Formula, Symmetry, System, Functional, Remark, Result, lab value
gallium aluminum oxide (GaAlO3), "R32, #155", -, r2SCAN, -, bulk modulus 246 GPa, -
CsSb(PO4)2, "P-3, #147", Ge_Sb defect, HSE06, further charges may be stable, transition level above valence band (0/-1) 1.06 eV; transition level below conduction band (0/-1) 4.18 eV, -
Ba2(C2O4)2·7H2O, "C2/c, #15", -, r2SCAN+rVV10, -, elastic constant (C46) 1.3 GPa, -
Cd (0001)/caesium chloride-structured RuSi (110), -, -, r2SCAN+rVV10, -, work of separation 1.52 J/m²; work of adhesion (at most twice the metal's surface energy) 0.92 J/m²; contact angle 0 degrees; spacing 2.61 Å, -
FeIr6Ga5 intermetallic, "Immm, #71", -, r2SCAN, -, field gradient Vzz (Fe) 1.88 ×10²¹ V/m²; field gradient's asymmetry (Fe) 0.18, -
yellow mercuric iodide, "Cmc21, #36", -, r2SCAN+rVV10, -, electron density of states mass 0.83 m_e; effective density of conduction states at 300 K 1.9e+19 per cm³; distance to the next conduction band 0.21 eV; hole mass 1.5 m_e; hole density of states mass 3.3 m_e; effective density of valence states at 300 K 1.5e+20 per cm³, "HgI2 (phase not stated): hole mass 1.55 m_e (along c, polaron mass, at 5 K or lower, cyclotron resonance)"
B1 lanthanum arsenide, -, electron transport, HSE06 + SOC, -, Seebeck coefficient at 300 K (doping 1e+18 per cm³) -35 μV/K; Seebeck coefficient at 300 K (doping 1e+19 per cm³) -41 μV/K; Seebeck coefficient at 300 K (doping 1e+20 per cm³) -54 μV/K; Seebeck coefficient at 300 K (doping 1e+21 per cm³) -19 μV/K, -
L11 PtAg, -, -, HSE06, -, density of states within about 0.2 eV of the Fermi level 0.315 states/eV per atom; mean Fermi velocity 10.84 10⁵ m/s, -
Ti4RhC2Se, "P-6m2, #187", -, r2SCAN, -, wavelength (dip in reflectance) 460 nm; reflectance (dip in reflectance) 44 %, -
Zn2GeTe4, "I-42m, #121", "+1.5% uniaxial strain along [100], other dimensions held", PBEsol, -, lowest optical phonon at the zone centre (negative if imaginary) 52.27 cm⁻¹, -
C11H12FIN4O3, P1, -, r2SCAN+rVV10, -, mean Bader basin volume (C) 7.7 Å³; mean Bader basin volume (H) 5.2 Å³; mean Bader basin volume (O) 16.0 Å³; mean Bader basin volume (N) 14.9 Å³; mean Bader basin volume (I) 39.9 Å³; mean Bader basin volume (F) 14.1 Å³, -
BaMg5Bi4 intermetallic, "P-3m1, #164", -, r2SCAN+rVV10, -, energy above hull 7 meV/atom; cohesive energy 2.69 eV/atom; density 5.93 g/cm³; formation energy with spin-orbit coupling -0.519 eV/atom, -